{"formula": "CaF₂I₂Sn", "sg": "P4mm, No. 99", "xc": "rev-vdW-DF2", "volume of the unit cell [Å³]": 148.9, "number of formula units Z": 1}
{"formula": "O₃RaZr", "sg": "Pm-3m, No. 221", "xc": "r2SCAN meta-GGA", "volume of the unit cell [Å³]": 76.50, "number of atoms in the cell": 5, "volume per atom [Å³]": 15.30}
{"formula": "Lu₂S₂Te", "sg": "Immm, No. 71", "xc": "GGA-PBEsol", "volume of the unit cell [Å³]": 272.4, "number of formula units Z": 2, "volume per atom [Å³]": 27.24}
{"formula": "RhV", "sg": "Cmmm, No. 65", "xc": "r2SCAN meta-GGA", "volume of the unit cell [Å³]": 107.0, "number of atoms in the cell": 8}
{"formula": "Ag₂Ca₂SSe₄Zr", "sg": "Cm, No. 8", "xc": "SevenNet-0 (machine-learned potential)", "volume of the unit cell [Å³]": 477.9, "number of atoms in the cell": 20}
{"formula": "B₁₀C₁₀Li₁₄Pt₅", "sg": "R-3m, No. 166", "xc": "r2SCAN+D4", "volume of the unit cell (hexagonal axes) [Å³]": 1044, "number of atoms in the cell": 117}
{"formula": "ZrMoP", "sg": "P-62m", "xc": "rMS-RPBEl", "volume of the unit cell (Z = 3) [Å³]": 143.4}
{"formula": "scheelite lithium yttrium tetrafluoride", "xc": "r2SCAN meta-GGA", "volume of the unit cell (Z = 4) [Å³]": 285.4, "volume per atom [Å³]": 11.89}
{"formula": "Co₄MoRu", "sg": "F-43m, No. 216", "xc": "GGA-PBEsol", "volume of the unit cell (Z = 4) [Å³]": 277.9}
{"formula": "KO₃Ru", "sg": "P6₃/mmc, No. 194", "xc": "r2SCAN meta-GGA", "volume of the unit cell (Z = 6) [Å³]": 377.4, "volume per atom [Å³]": 12.58}
{"formula": "copper (Cu)", "xc": "r2SCAN meta-GGA", "volume of the unit cell [Å³]": 45.71, "number of atoms in the cell": 4}
{"formula": "AlBN₂", "sg": "P-4m2, No. 115", "xc": "r2SCAN+D3(BJ)", "volume of the unit cell [Å³]": 32.00, "number of atoms in the cell": 4}